Computed values

When the (101) facet of Zr₂Ag (I4/mmm) (outermost layer Ag, subsurface Zr) is calculated with r2SCAN, the vacuum work function is 3.9 eV. We ran r2SCAN on the (110) facet of Tb₃Al (Pm3̄m) and found that its vacuum work function is 2.7 eV. When the (01-18) surface of YB (R-3m) is calculated with r²SCAN+D4, the vacuum work function is 2.8 eV. When the (001) surface of ScPtGe (Pnma) (ending in Sc over PtGe) is calculated with r2SCAN, the vacuum work function is 3.5 eV. When the (101̄7) facet of Bi₂SbSe (R3̄m) is calculated with r²SCAN+rVV10, the vacuum work function is 4.1 eV. When the (001) facet of Ti₃MoPt (Cmcm) (film thickness 6.6 Å) is calculated with PBEsol, the vacuum work function is 4.5 eV. We ran r2SCAN on the (112̄0) facet of Ag₆ZrF₁₂ (R3̄) (outermost layer AgF, subsurface F) and found that its vacuum work function is 6.3 eV. When the (101̄0) facet of Li₂NbH₆ (P6̄2m) is calculated with r2SCAN, the vacuum work function is 2.6 eV.